Cl2O3RbSeY [P-1] | DFT-r2SCAN | computed Eg^dir: 5.03 eV
SrCa2MoO6 [P21/c] | DFT-HSE06 | computed Eg^dir: 4.00 eV | bandgap calculated with spin–orbit coupling (SOC): 3.68 eV
AlNi2SbZr2 [I-42d] | DFT-HSE06 | computed Eg^dir: 0.75 eV | bandgap calculated with spin–orbit coupling (SOC): 0.70 eV | computed SOC-corrected minimum direct gap: 0.75 eV
CrLaS3 [Pnma] | DFT-HSE06 | computed Eg^dir: 1.06 eV
CdIr2S4 [Fd-3m] | DFT-HSE06 | computed Eg^dir: 2.21 eV | bandgap calculated with spin–orbit coupling (SOC): 2.14 eV | computed SOC-corrected minimum direct gap: 2.17 eV
K2CaSnSe4 [I-42m] | DFT-HSE06 | computed Eg^dir: 2.95 eV | bandgap calculated with spin–orbit coupling (SOC): 2.81 eV | computed SOC-corrected minimum direct gap: 2.81 eV
Ga2O6SiSr [P2_1/c] | DFT-HSE06 | computed Eg^dir: 5.26 eV | bandgap calculated with spin–orbit coupling (SOC): 5.26 eV
AuGeS3Sc [Cmcm] | DFT-HSE06 | computed Eg^dir: 1.35 eV | bandgap calculated with spin–orbit coupling (SOC): 1.11 eV | computed SOC-corrected minimum direct gap: 1.31 eV
Cu4O(PO4)2 [Pnma] | DFT-HSE06 | computed Eg^dir: 3.62 eV
As2OsP2 [P2_1/c] | DFT-HSE06 | computed Eg^dir: 1.10 eV
RbNaScF5 [C2/c] | DFT-HSE06 | computed Eg^dir: 8.77 eV | bandgap calculated with spin–orbit coupling (SOC): 8.75 eV
In2S4Sn [Cmcm] | DFT-HSE06 | computed Eg^dir: 1.39 eV | bandgap calculated with spin–orbit coupling (SOC): 0.66 eV | computed SOC-corrected minimum direct gap: 1.39 eV
Cs4P2Se9 [C2/c] | DFT-HSE06 | computed Eg^dir: 2.44 eV | bandgap calculated with spin–orbit coupling (SOC): 2.43 eV
RuIn3 [P42/mnm], on the r2SCAN structure | PBE0 | computed Eg^dir: 1.68 eV
MnN4Sr4 [P-1] | DFT-HSE06 | computed Eg^dir: 0.89 eV
NaAg(CO3)2 [R-3] | DFT-HSE06 | computed Eg^dir: 1.34 eV